Computed values

NiPtO₂ [R3̄m] was studied in r2SCAN+U (remark: metallic, and in good metals electrons carry most of the heat), where its bulk over shear modulus equals 2.37, its longitudinal sound speed equals 5.35 km/s, its transverse sound speed equals 2.78 km/s, its mean sound speed equals 3.11 km/s, its Debye temperature equals 419 K and its minimum lattice thermal conductivity equals 1.2 W/(m K). Within DFT-r2SCAN, alpha-BaAl₂Ge₂ (remark: metallic, and in good metals electrons carry most of the heat) is found to have a bulk over shear modulus of 1.50, a longitudinal sound speed of 4.87 km/s, a transverse sound speed of 2.89 km/s, a mean sound speed of 3.20 km/s, a Debye temperature of 330 K and a minimum lattice thermal conductivity of 0.71 W/(m K). Within DFT-r2SCAN, double perovskite Ba₂HoRuO₆ is found to have a bulk over shear modulus of 1.75, a longitudinal sound speed of 6.07 km/s, a transverse sound speed of 3.46 km/s, a mean sound speed of 3.85 km/s, a Debye temperature of 470 K and a minimum lattice thermal conductivity of 1.2 W/(m K). Ti₃NiBi [P2₁/m] was studied in DFT-r2SCAN (remark: metallic, and in good metals electrons carry most of the heat), where its bulk over shear modulus equals 2.24, its longitudinal sound speed equals 4.67 km/s, its transverse sound speed equals 2.47 km/s, its mean sound speed equals 2.76 km/s, its Debye temperature equals 314 K and its minimum lattice thermal conductivity equals 0.78 W/(m K). SrCaZn₂ [Amm2] was studied in DFT-r2SCAN (remark: metallic, and in good metals electrons carry most of the heat), where its bulk over shear modulus equals 2.34, its longitudinal sound speed equals 3.53 km/s, its transverse sound speed equals 1.84 km/s, its mean sound speed equals 2.06 km/s, its Debye temperature equals 200 K and its minimum lattice thermal conductivity equals 0.43 W/(m K). Within r2SCAN+rVV10, Ag2SiSe3 [Cc] is found to have a bulk over shear modulus of 2.33, a longitudinal sound speed of 3.33 km/s, a transverse sound speed of 1.74 km/s, a mean sound speed of 1.95 km/s, a Debye temperature of 204 K and a minimum lattice thermal conductivity of 0.47 W/(m K). LiSCN [Pnma] was studied in DFT-r2SCAN, where its bulk over shear modulus equals 1.78, its longitudinal sound speed equals 4.71 km/s, its transverse sound speed equals 2.67 km/s, its mean sound speed equals 2.97 km/s, its Debye temperature equals 358 K and its minimum lattice thermal conductivity equals 0.92 W/(m K). ZrNiCu [I4mm] was studied in DFT-r2SCAN (remark: metallic, and in good metals electrons carry most of the heat), where its bulk over shear modulus equals 2.81, its longitudinal sound speed equals 5.26 km/s, its transverse sound speed equals 2.58 km/s, its mean sound speed equals 2.90 km/s, its Debye temperature equals 352 K and its minimum lattice thermal conductivity equals 0.96 W/(m K). Within r2SCAN+rVV10, C11H16N2O6Zn [P1] is found to have a bulk over shear modulus of 2.73, a longitudinal sound speed of 4.82 km/s, a transverse sound speed of 2.39 km/s, a mean sound speed of 2.68 km/s, a Debye temperature of 390 K and a minimum lattice thermal conductivity of 1.3 W/(m K). YMgZn3 [Cmcm] was studied in DFT-r2SCAN (remark: metallic, and in good metals electrons carry most of the heat), where its bulk over shear modulus equals 2.08, its longitudinal sound speed equals 4.48 km/s, its transverse sound speed equals 2.43 km/s, its mean sound speed equals 2.71 km/s, its Debye temperature equals 300 K and its minimum lattice thermal conductivity equals 0.72 W/(m K). Within DFT-r2SCAN, rock-salt praseodymium(III) nitride is found to have a bulk over shear modulus of 1.46, a longitudinal sound speed of 6.13 km/s, a transverse sound speed of 3.67 km/s, a mean sound speed of 4.06 km/s, a Debye temperature of 463 K and a minimum lattice thermal conductivity of 1.1 W/(m K). Ba₈PtAu₃ [C222] was studied in DFT-r2SCAN (remark: metallic, and in good metals electrons carry most of the heat), where its bulk over shear modulus equals 1.91, its longitudinal sound speed equals 2.16 km/s, its transverse sound speed equals 1.20 km/s, its mean sound speed equals 1.33 km/s, its Debye temperature equals 108 K and its minimum lattice thermal conductivity equals 0.19 W/(m K).